First-principles data

DFT-r2SCAN run on CoY in Cmcm, no. 63, [100] axis strained uniaxially by -1% finished: largest Y–ligand distance in the first coordination shell = 3.100 Å, average transverse strain = 0.409 %